DFT results

Within r2SCAN+rVV10, Hg1 K1 Sb1 Sr1 [F-43m] is found to have a unit cell volume of 517.9 Å³ and a number of atoms in the cell of 16.
Ca1 La1 P1 S1 [R3m] was studied in DFT-PBEsol, where its unit cell volume (hexagonal axes, 12 atoms) equals 299.4 Å³.
F3 Gd1 [Pnma] was studied in DFT-r2SCAN, where its cell volume equals 201.0 Å³ and its number of formula units Z equals 4.
Within DFT-r2SCAN, Be4 Hg1 S5 [I-4] is found to have a unit cell volume (Z = 2) of 325.6 Å³.
CeP2 [Cc] was studied in DFT-r2SCAN, where its cell volume V equals 1067 Å³ and its number of atoms in the cell equals 48.
Ir3 Mg4 Pt4 Rh1 Zn4 [P-43m] was studied in SCAN+rVV10, where its unit cell volume equals 220.7 Å³ and its number of atoms in the cell equals 16.
Within DFT-r2SCAN, Ba8SrAu4 [C2/m] is found to have a cell volume of 1307 Å³ and a number of atoms in the cell of 26.
F3 O1 Ru1 [Cmcm] was studied in r2SCAN+rVV10, where its volume of the unit cell (20 atoms) equals 261.0 Å³.
Within DFT (LDA), Co1 Mn5 [Cmmm] (remark: doubtful) is found to have a unit-cell volume (Z = 2) of 120.4 Å³.
Within MACE-MPA-0 (machine-learned potential), Cu3AlS4 [I-42m] is found to have a unit cell volume (Z = 2) of 294.6 Å³ and a volume per atom of 18.41 Å³.
As2 Li2 Mg1 Zn1 [P-4m2] was studied in DFT-HSE06, where its unit cell volume equals 110.9 Å³, its number of atoms in the cell equals 6 and its volume per atom equals 18.48 Å³.
Within GAM, Al3 Ga1 Se8 Zn2 [R-3m] is found to have a conventional cell volume (hexagonal axes) of 960.0 Å³, a number of formula units Z of 3 and a volume per atom of 22.86 Å³.
K2 Nb1 O6 Ta1 [R3m] was studied in DFT (LDA), where its conventional cell volume (hexagonal axes) equals 370.8 Å³ and its number of atoms in the cell equals 30.
Within optB86b-vdW, Sb1 Si1 Te3 [R-3] is found to have a cell volume (hexagonal axes) of 962.0 Å³ and a number of formula units Z of 6.
Cu1 Ni2 [P-3m1] was studied in SevenNet-l3i5 (machine-learned potential), where its unit cell volume equals 33.34 Å³ and its number of formula units Z equals 1.
GdCu5In [Pnma] was studied in DFT-r2SCAN, where its volume of the unit cell (28 atoms) equals 429.8 Å³.